First-principles data

[PET-OMAD-S (machine-learned potential)] SiGe₃C₄ (P-43m): coefficient of linear expansion at 300 K averaged over the three principal axes = 3.295 10⁻⁶/K, average Grüneisen parameter at 300 K = 0.803, C_P(T = 300 K) = 127.44 J/(mol K), entropy at 298.15 K = 104.88 J/(mol K)
[r²SCAN+rVV10] amorphous Ge47Ga19Se34 (remark: a learned potential made the glass): S_vib(300 K) = 4.43 k_B per atom, vibrational zero-point energy = 29.3 meV/atom
[r²SCAN+rVV10] BaAg₂AsTe₄ (I222): ΔE_hull = 97 meV/atom, cohesive energy of the solid = 3.19 eV atom⁻¹, electronic DOS g(E_F) = 0.42 per eV per atom, bare linear specific-heat coefficient γ_b = 7.92 mJ/(mol K²), ρ_calc = 6.08 g/cc, ΔH_f (incl. SOC) = -0.479 eV atom⁻¹
[r2SCAN] Cr₅MnRh₆ (Cmmm): ΔE_hull = 0.0 meV/atom, cohesive energy of the solid = 4.64 eV atom⁻¹, electronic DOS g(E_F) = 0.97 per eV per atom, bare linear specific-heat coefficient γ_b = 27.5 mJ/(mol K²), ρ_calc = 9.48 g/cc
[r2SCAN] LiBaZr₂F₁₁ (I4/m): entropy of lattice vibrations at 50 K = 27 J/(mol K), entropy of lattice vibrations at 100 K = 92 J/(mol K), entropy of lattice vibrations at 200 K = 232 J/(mol K), entropy of lattice vibrations at 298 K = 348 J/(mol K), entropy of lattice vibrations at 600 K = 585 J/(mol K), entropy of lattice vibrations at 1000 K = 770 J/(mol K)
[r2SCAN] Y2NiPt4Ge3 (P-4m2): ΔE_hull = 60 meV/atom, cohesive energy of the solid = 5.60 eV atom⁻¹, electronic DOS g(E_F) = 0.63 per eV per atom, bare linear specific-heat coefficient γ_b = 14.7 mJ/(mol K²), ρ_calc = 11.46 g/cc, ΔH_f (incl. SOC) = -0.862 eV atom⁻¹
[r²SCAN+rVV10] CdSnSbP (Cc): molar heat capacity at constant volume at 50 K = 39.2 J/(mol K), molar heat capacity at constant volume at 100 K = 66.4 J/(mol K), molar heat capacity at constant volume at 200 K = 87.6 J/(mol K), molar heat capacity at constant volume at 298 K = 93.6 J/(mol K), molar heat capacity at constant volume at 600 K = 98.0 J/(mol K), molar heat capacity at constant volume at 1000 K = 99.2 J/(mol K)
[PBEsol+DMFT] LaRhSiP (P4/nmm): electronic specific heat coefficient = 3.932 mJ/(mol K²)
[PBEsol+DMFT] ZrTiV₂Mo₄N₈ (C2/m): electronic specific heat coefficient = 22.96 mJ/(mol K²)
[r2SCAN] Fe₃CoRh₂ (Cmmm): ΔE_hull = 16 meV/atom, cohesive energy of the solid = 5.15 eV atom⁻¹, electronic DOS g(E_F) = 0.72 per eV per atom, bare linear specific-heat coefficient γ_b = 10.14 mJ/(mol K²), ρ_calc = 9.36 g/cc
[r2SCAN] MnRuAs₄ (P2/m): ΔE_hull = 44 meV/atom, cohesive energy of the solid = 3.83 eV atom⁻¹, electronic DOS g(E_F) = 0.42 per eV per atom, bare linear specific-heat coefficient γ_b = 5.88 mJ/(mol K²), ρ_calc = 7.33 g/cc
[r2SCAN] Ca₂GaAl₃ (R-3m): ΔE_hull = 22 meV/atom, cohesive energy of the solid = 3.36 eV atom⁻¹, electronic DOS g(E_F) = 0.41 per eV per atom, bare linear specific-heat coefficient γ_b = 5.76 mJ/(mol K²), ρ_calc = 3.06 g/cc
[r2SCAN] LaPt2In2 (P21/m): ΔE_hull = 0.0 meV/atom, cohesive energy of the solid = 4.95 eV atom⁻¹, electronic DOS g(E_F) = 0.38 per eV per atom, bare linear specific-heat coefficient γ_b = 4.45 mJ/(mol K²), ρ_calc = 11.68 g/cc, ΔH_f (incl. SOC) = -0.911 eV atom⁻¹
[PET-OMAD-S (machine-learned potential)] barium stannate (BaSnO3) (Cmcm): lowest zone-center optical phonon frequency (negative if imaginary) = 74.00 cm^-1, coefficient of linear expansion at 300 K averaged over the three principal axes = 9.548 10⁻⁶/K, average Grüneisen parameter at 300 K = 1.472, C_P(T = 300 K) = 105.60 J/(mol K), entropy at 298.15 K = 118.45 J/(mol K); vs observed: BaSnO3 (cubic, Pm-3m): linear thermal expansion coefficient = 9.3 10⁻⁶/K (ceramic, 300 to 1773 K, about 95% dense, dilatometry)
[r²SCAN+U] Bi₂NiUO₈ (Cmmm): ΔE_hull = 113 meV/atom, electronic DOS g(E_F) = 0.15 per eV per atom, bare linear specific-heat coefficient γ_b = 4.3 mJ/(mol K²), ρ_calc = 8.32 g/cc, N(E_F) with SOC = 0.15 per eV per atom
[r2SCAN] YNiBN (P4/nmm): ΔE_hull = 0.0 meV/atom, cohesive energy of the solid = 6.15 eV atom⁻¹, electronic DOS g(E_F) = 0.33 per eV per atom, bare linear specific-heat coefficient γ_b = 3.12 mJ/(mol K²), ρ_calc = 6.31 g/cc